formula & space group & system & functional & remark & result \\
\hline
orthorhombic TaV4B6(001) surface & Cmmm & top layer V2B4, then TaV2B2 & DFT-r2SCAN & - & electron work function 4.64 eV \\
LiY4Se5 & I4/m & - & DFT-r2SCAN & - & EFG tensor eigenvalue Vzz for Li -0.03 ×10²¹ V/m²; EFG tensor eigenvalue Vzz for Y 0.38 ×10²¹ V/m²; asymmetry parameter η of the Y EFG tensor 0.55 \\
Na2InH5 & P4/mmm & - & DFT-HSE06 & - & ρ_calc 2.307 g/cc; average distance from each atom to its closest neighbor 2.117 angstrom; a 5.653 angstrom; c-axis lattice parameter 3.736 angstrom; ⟨dNN⟩ (In site, 6-fold coordination) 1.911 angstrom \\
MgCd4O5 & I4/m & - & DFT-r2SCAN & - & calculated band-gap energy 0.54 eV \\
tetragonal Ag2CoCl4 & I-42m & - & r2SCAN+U+rVV10 & - & magnetic ordering (Curie) temperature 1.7 K; mean-field critical temperature 2.6 K; θCW 2.6 K; energy span of the magnon dispersion 1.3 meV; stiffness constant D in the magnon dispersion E = Dq² 1.8 meV Å²; exchange stiffness constant Aex 0.01 pJ/m \\
CdHg2Zn2Se5 & R3m & - & DFT-r2SCAN & - & calculated direct gap Eg,dir 0.277 eV \\
CrMn2GaC & P4/mmm & - & DFT-r2SCAN & - & largest sphere-integrated spin magnetic moment 2.95 Bohr magnetons; energy of the lowest competing magnetic order relative to the lowest altermagnetic order -171 meV per magnetic atom \\
amorphous tin-oxygen (33.3 at.% Sn and 66.7 at.% O) & - & aluminum on the tin site & DFT-HSE06 & this method missed its lab check; a learned potential made the glass; often inside a band & σ of the vertical level E − EV over sites, q = 0 → -1 0.16 eV \\